{"formula": "HoErGeBr2", "sg": "P3m1", "xc": "r2SCAN+rVV10", "remark": "4f levels left out", "energy above hull [meV/atom]": 0.0, "density [g/cm³]": 6.70}
{"formula": "LaCuO3(01-12) grown on SmSF(001)", "xc": "r2SCAN+rVV10", "shortest distance across [Å]": 2.35, "interface dipole [eV]": -0.512}
{"formula": "CTl4Cl6O", "sg": "R3m", "xc": "rev-vdW-DF2", "hole mass (harmonic mean over directions) [m_e]": 1.107}
{"formula": "SnB2O3F2", "sg": "P31m", "case": "2D slab, 1L", "xc": "optB88-vdW", "remark": "doubtful", "surface ionization energy [eV]": 10.4}
{"formula": "KPdAlF6", "sg": "P312", "xc": "DFT (r2SCAN)", "distance to the next valence band of its spin [eV]": 0.04}
{"formula": "Ba2WO3F4", "sg": "Cc", "xc": "r2SCAN shifted to the HSE06 gap", "refractive index at 589 nm (along b)": 1.76, "refractive index at 589 nm (nearly perpendicular to the ab plane)": 1.81, "refractive index at 589 nm (at 3° from a)": 1.82}
{"formula": "AgBi2F8", "sg": "C2/m", "xc": "hybrid DFT (HSE06)", "theoretical band gap [eV]": 1.8}
{"formula": "HgZn2Cl6", "sg": "C2/c", "xc": "r2SCAN+rVV10", "formation energy [eV/atom]": -1.2}
{"formula": "BaPd4Ga4", "sg": "I4/m", "xc": "DFT (r2SCAN)", "bulk modulus [GPa]": 96}
{"formula": "EuGa2Te4", "sg": "Cccm", "xc": "r2SCAN+rVV10", "electrons per atom (filled shells, Te 5s)": 1.7, "band centre from the Fermi level (filled shells, Te 5s) [eV]": -11.56, "electrons per atom (filled shells, Te 5p)": 4.3, "band centre from the Fermi level (filled shells, Te 5p) [eV]": -3.03}
{"formula": "K2TeI6", "sg": "P21/c", "case": "Ba on K's site, in equilibrium with the phases into which the crystal would decompose", "xc": "r2SCAN+rVV10 with HSE06 band edges", "remark": "further charges may be stable", "formation energy with Fermi level at valence band top (charge +1) [eV]": -0.77, "formation energy with Fermi level at valence band top (charge 0) [eV]": 0.63, "formation energy with Fermi level at valence band top (charge -1) [eV]": 3.02}
{"formula": "Y4RhPt3", "sg": "Pmm2", "case": "(011) surface plane, outermost layer Pt, subsurface Y, Y and Rh", "xc": "DFT (r2SCAN)", "work function [eV]": 3.4}
{"formula": "In6Te4Se3S", "sg": "P1", "xc": "DFT (r2SCAN)", "volume [Å³/atom]": 28}
{"formula": "MnGa2AsO8", "sg": "Cmmm", "xc": "r2SCAN+U", "mean Bader charge (Mn) [e]": 2.07, "mean Bader charge (Ga) [e]": 2.07, "mean Bader charge (As) [e]": 2.92, "mean Bader charge (O) [e]": -1.14}
{"formula": "Pt7Cu3", "sg": "C2/m", "xc": "DFT (r2SCAN)", "interband ε2 (0.5 eV)": 163, "interband ε2 (0.75 eV)": 112, "interband ε2 (1 eV)": 72, "interband ε2 (1.25 eV)": 48, "interband ε2 (1.5 eV)": 33, "interband ε2 (2 eV)": 22}
{"formula": "diamond cubic Si", "sg": "Fd-3m", "case": "Bi on Si's site next to interstitial F", "xc": "hybrid DFT (HSE06)", "metastable transition level above valence band (+2/+1) [eV]": 0.79, "metastable transition level below conduction band (+2/+1) [eV]": 0.35}